N12-SX predicts that Li3AcBi2 (P-3m1, trigonal) has a cell volume V of 151.4 Å³ and a number of atoms in the cell of 6.
PBEsol+D3 predicts that Li4OBr2 (I4/mmm) has a cell volume V of 202.0 Å³ and a number of atoms in the cell of 14.
MACE-MPA-0 (machine-learned potential) predicts that La4Ni2Zn2BC (I4/mmm, tetragonal) has a cell volume V of 431.6 Å³ and a number of atoms in the cell of 20.
HSE06 hybrid DFT gives Ge2Sn (I-4m2) a cell volume V of 321.6 Å³ and a number of formula units Z of 4.
r2SCAN meta-GGA predicts that RbGaGeCl6 (P312, trigonal) has a cell volume V (9 atoms) of 274.2 Å³.
HSE06 hybrid DFT gives bismuth niobate (BiNbO4) (P2/c, monoclinic) a cell volume V of 157.9 Å³ and a number of atoms in the cell of 12.
BEEF-vdW gives Co3NiGa2 (P-3m1) a cell volume V of 70.34 Å³, a number of formula units Z of 1 and a volume per atom of 11.72 Å³.
r2SCAN meta-GGA gives BaAuAgSnGe (C2, monoclinic) a cell volume V (Z = 2) of 247.9 Å³.
PET-OMat-S (machine-learned potential) gives ordered SnS1.5Se0.5 (Imm2, orthorhombic) a cell volume V of 603.6 Å³ and a number of atoms in the cell of 24.
DFT (PBE) gives Ba2SrTi3O9 (Amm2) a cell volume V (30 atoms) of 397.1 Å³.
MS0 predicts that Sb6WO12 (R-3, rhombohedral) has a cell volume V (hexagonal axes) of 942.7 Å³ and a number of formula units Z of 3.
r2SCAN meta-GGA gives Mn9Co8Al18Ge (C2/m) a cell volume V (Z = 2) of 919.4 Å³ and a volume per atom of 12.77 Å³.
DFT (PBE) predicts that SnGeTe2 (R-3m) has a cell volume V (hexagonal axes, 12 atoms) of 359.3 Å³.
r2SCAN meta-GGA predicts that LiNi2P2 (I4/mmm) has a cell volume V of 127.4 Å³ and a number of formula units Z of 2.
MACE-MPA-0 (machine-learned potential) gives YO2 (I41/amd, tetragonal) a cell volume V (Z = 4) of 223.3 Å³ and a volume per atom of 18.61 Å³.
HSE03 gives TaTiNb4Si4 (P4/m, tetragonal) a cell volume V of 155.2 Å³ and a number of atoms in the cell of 10.
r2SCAN+U predicts that spinel nickel germanate has a cell volume V of 559.4 Å³ and a number of atoms in the cell of 56.
PET-MAD-S 1.6+D3(BJ) (machine-learned potential) predicts that GaAlSe3 (Cc) has a cell volume V (Z = 4) of 494.1 Å³.
DFT (PBE) gives K2MnTiS4 (C2, monoclinic) a cell volume V of 452.3 Å³ and a number of formula units Z of 2.
DFT (PBEsol) predicts that HfVO4 (Pmc21, orthorhombic) has a cell volume V (Z = 2) of 208.2 Å³.
DFT (PBEsol) gives Fe2CoGa4 (I4/mmm) a cell volume V of 181.8 Å³ and a number of formula units Z of 2.
r2SCAN+rVV10 gives La6B2N7 (C2/m, monoclinic) a cell volume V (30 atoms) of 468.3 Å³ and a volume per atom of 15.61 Å³.
PET-MAD-S 1.6 (machine-learned potential) predicts that Mg4HgTe5 (R-3m) has a cell volume V (hexagonal axes) of 809.1 Å³ and a number of atoms in the cell of 30.
r2SCAN meta-GGA predicts that BaFe2TeSe2 (Pm) has a cell volume V (Z = 2) of 326.5 Å³.